Calculated properties

r2SCAN+rVV10 run on Ti2AsSe2 (R-3m) finished: unsigned quadrupole coupling constant (QCC) of As = 23.0 MHz, frequency of the uppermost As NQR line = 11.5 MHz, electric field gradient Vzz at Se = -2.31 ×10²¹ V/m², electric field gradient asymmetry η at the selenium nucleus = 0.00
HISS run on Mo2Si (I4/mcm), neutral V_Si center, 24-atom cell finished: average DOS within approximately ±0.4 eV of the Fermi level = 0.508 states/eV per atom
r²SCAN run on CaCu2AlSi (Imm2) finished: real part of the relative permittivity at 633 nm = 0.41, imaginary part of the dielectric function at 633 nm = 14
r2SCAN with HSE06 band edges run on Ca5Ge3O11 (P-1), Li_Ca center, site 2i at 0.07 0.45 0.75, in the growth that favours it most finished: defect formation energy at the valence band maximum (q = +1) = 1.29 eV, defect formation energy at the valence band maximum (q = 0) = 1.69 eV, defect formation energy at the valence band maximum (q = -1) = 3.13 eV
LDA run on PtHfS4 (C2/m), free-standing 2D crystal, 1 layer finished: E_f = -1.1 eV atom⁻¹
r2SCAN+SOC run on SnPbAgNaCl6 (R3) finished: volume per atom = 28 Å³ per atom
r2SCAN+rVV10 run on Bi15GdTe16Se16 (P1) (remark: the magnetic order is undecided) finished: maximum local magnetic moment = 7.00 μ_B, μ_0M_s = 0.05 T, FM stabilisation energy against the most favourable competing order = 0.0 meV per magnetic atom
r2SCAN+SOC run on GaNaK2I4 (P2/m) finished: calculated direct gap Eg,dir = 3.403 eV
mBEEF run on Ge2CdBr6 (P-31m) finished: calculated direct gap Eg,dir = 3.051 eV
r²SCAN run on Ga4AgMg (F-43m) finished: Drude plasma frequency = 9.42 eV, rms Fermi velocity ⟨v_F²⟩^(1/2) = 13.4 ×10⁵ m/s, ρλ = 8.03 ×10⁻¹⁶ Ω m²
r2SCAN with HSE06 band edges run on PtBi/c-BN(110) Schottky junction (remark: this method failed its lab check) finished: electron injection barrier = 2.37 eV, hole injection barrier = 3.41 eV
r²SCAN run on CuEr3GeS7 (P63) finished: root-mean-square displacement of Er along one axis at 0 K = 0.036 angstrom, root-mean-square displacement of Cu along one axis at 0 K = 0.050 angstrom, root-mean-square displacement of Ge along one axis at 0 K = 0.039 angstrom, root-mean-square displacement of S along one axis at 0 K = 0.050 angstrom